## graphite (C) in P63/mmc
r2SCAN+rVV10 results
ρ(300 K): 2.26 g/cm^3
B_static: 38 GPa
inverse compressibility at 0 K: 36 GPa
inverse compressibility at 300 K: 34 GPa
Cp at 300 K: 8.5 J/(mol K)
specific heat capacity at 300 K: 0.708 J g⁻¹ K⁻¹
observed: density 3.52 g/cm³ (hexagonal diamond (lonsdaleite, 2H), theoretical density from lattice constants), bulk modulus 34 GPa (graphite), heat capacity 8.53 J/(mol K) (graphite, 300 K, pyrolytic)